Bi2MoO6 in Aea2, no. 41 was studied in r2SCAN meta-GGA, where its unit cell volume equals 506.9 Å³, its number of formula units Z equals 4 and its volume per atom equals 14.08 Å³. In5Ga2Bi5 in C2/m, no. 12 was studied in r²SCAN+rVV10, where its unit cell volume (Z = 2) equals 684.2 Å³. Within DFT (PBE), rock-salt scandium nitride is found to have a volume of the unit cell (8 atoms) of 91.55 Å³. FeCr2O7 in C2 was studied in r²SCAN+U, where its unit cell volume equals 273.8 Å³ and its number of atoms in the cell equals 20. K2MgHfO4 in P2/m, no. 10 was studied in r2SCAN meta-GGA, where its conventional cell volume (8 atoms) equals 108.3 Å³ and its volume per atom equals 13.54 Å³. Within r²SCAN+rVV10, RbCuAu2Te2 in Cmme, no. 67 is found to have a volume of the conventional unit cell (Z = 4) of 678.0 Å³ and a volume per atom of 28.25 Å³. ferroelectric lithium tantalate in R3c, no. 161 was studied in vdW-DF2, where its volume of the unit cell (hexagonal axes, 30 atoms) equals 338.3 Å³. VBO4 in I-4, no. 82 was studied in DFT (PBEsol), where its cell volume V equals 179.9 Å³, its number of atoms in the cell equals 12 and its volume per atom equals 14.99 Å³. Within OFR2, PtRhCu2 in Cmmm, no. 65 is found to have a unit cell volume (Z = 2) of 103.9 Å³ and a volume per atom of 12.99 Å³. rock-salt TiC in Fm-3m was studied in DFT (PBEsol), where its volume of the conventional unit cell equals 79.33 Å³ and its number of formula units Z equals 4. ZnCd7S8 in Cm, no. 8 was studied in Stillinger-Weber (force field), where its conventional cell volume equals 773.0 Å³ and its number of formula units Z equals 2. Within PET-OMat-S (machine-learned potential), Mo6PtAl in P-4m2 is found to have a unit-cell volume (Z = 2) of 247.8 Å³. Within r2SCAN meta-GGA, Y2BrF5 in P21/c, no. 14 is found to have a unit cell volume (Z = 4) of 486.4 Å³. Within r2SCAN meta-GGA, Ti3Ni4Zn in R-3m, no. 166 is found to have a unit cell volume (hexagonal axes) of 309.8 Å³, a number of formula units Z of 3 and a volume per atom of 12.91 Å³. Within r2SCAN meta-GGA, Fe3Pd2SiSe12 in C2/c, no. 15 is found to have a unit cell volume (72 atoms) of 1632 Å³. Within r2SCAN meta-GGA, Al2Ge2O7 in C2/c, no. 15 is found to have a volume of the unit cell (Z = 4) of 504.2 Å³. PaRuPt2 in P4/mmm was studied in r2SCAN meta-GGA, where its conventional cell volume (4 atoms) equals 68.60 Å³. Within r2SCAN meta-GGA, Nb5Ga2Sn in Fmmm, no. 69 is found to have a volume of the unit cell (64 atoms) of 1126 Å³. Within r²SCAN+U, VPO4 in Pnma is found to have a unit cell volume (Z = 4) of 280.1 Å³. Within r²SCAN+rVV10, PbSnMo2S6 in Pc, no. 7 is found to have a conventional cell volume (Z = 2) of 425.4 Å³. Bi2PbSnO6 in R-3, no. 148 was studied in PET-MAD-S 1.6 (machine-learned potential), where its volume of the conventional unit cell (hexagonal axes) equals 489.5 Å³, its number of formula units Z equals 3 and its volume per atom equals 16.32 Å³. vacancy-ordered double perovskite Rb2SnCl6 in Fm-3m was studied in SevenNet-l3i5 (machine-learned potential), where its cell volume equals 1133 Å³ and its number of formula units Z equals 4. Within PET-OMAD-S (machine-learned potential), hexagonal indium nitride is found to have a volume of the unit cell (Z = 2) of 62.12 Å³. tetragonal Mn2RhSn was studied in DFT (PBE), where its unit-cell volume (8 atoms) equals 121.6 Å³. Within r²SCAN+D4, Bi6MoO9Cl6 in P21/m is found to have a unit cell volume (Z = 2) of 780.1 Å³. rock-salt HfC in Fm-3m was studied in DFT-LDA, where its unit cell volume (8 atoms) equals 95.97 Å³ and its volume per atom equals 12.00 Å³. BaAc2SeF6 in P-3m1, no. 164 was studied in r²SCANh, where its cell volume (Z = 1) equals 187.5 Å³ and its volume per atom equals 18.75 Å³. nickel ferrite in Ima2, no. 46 was studied in r²SCAN+U, where its cell volume (Z = 8) equals 589.1 Å³ and its volume per atom equals 10.52 Å³. MgAl2 in P-3m1 was studied in PET-OMat-S (machine-learned potential), where its unit cell volume equals 54.74 Å³ and its number of atoms in the cell equals 3. Si3B4O12 in C2, no. 5 was studied in r²SCAN+rVV10, where its cell volume (38 atoms) equals 434.3 Å³. Within r2SCAN meta-GGA, YNiCuSn2 in I-4m2, no. 119 is found to have a volume of the unit cell of 199.6 Å³ and a number of formula units Z of 2. Within r2SCAN meta-GGA, BiGa2O4 in I41/amd, no. 141 is found to have a volume of the unit cell of 888.7 Å³, a number of atoms in the cell of 56 and a volume per atom of 15.87 Å³.